Calculated properties

Calculations on BaMgGaAl2 in Imm2 with r2SCAN meta-GGA yield an E$_{form}$ of -0.33 eV per atom. Calculations on In5BrCl4 in I4/m with r2SCAN+rVV10 yield a hole effective mass in the ab plane of 2.4 m₀ and a c-axis hole mass m$_h$,c of 0.21 m₀. With r2SCAN+rVV10, we obtain for ordered CsCd$_{0.5}$Zn$_{0.5}$Sb in #72 an average net Bader charge per Cs atom of 0.68 e, an average net Bader charge per Cd atom of 0.29 e, an average net Bader charge per Zn atom of 0.34 e and an average net Bader charge per Sb atom of -0.99 e. With HSEsol, we obtain for RhMn in #221 (remark: without LO-TO splitting) a highest-frequency Γ mode without LO–TO splitting of 237 1/cm. With r2SCAN+rVV10, we obtain for TiAcTlS$_4$ in #11 an energy above hull (E$_{hull}$) of 32 meV atom⁻¹, a cohesive energy of 4.98 eV per atom, a theoretical density of 5.24 g cm⁻³ and a formation enthalpy with spin-orbit coupling of -1.612 eV per atom. With PET-OMAD-S (machine-learned potential), we obtain for ordered GeS$_{0.2}$Se$_{0.4}$Te$_{0.4}$ in #160 a Hill shear modulus of 25.29 GPa, a polycrystalline Young's modulus (Hill) of 63.40 GPa, an elastic modulus C$_{11}$ of 94.22 GPa, an elastic modulus C$_{12}$ of 26.58 GPa, an elastic modulus C$_{13}$ of 28.74 GPa and an elastic modulus C$_{33}$ of 48.11 GPa. Calculations on Dy4Sb3 in I-43d with r2SCAN+rVV10 yield a density of states at the Fermi energy of 0.91 per eV per atom. With r2SCAN meta-GGA, we obtain for Sr substituting for Pb (site 3 of 3) in Pb3HfZr2O9 in P3m1 (1 in 9) a ΔE$_{sub}$ of -4.19 eV.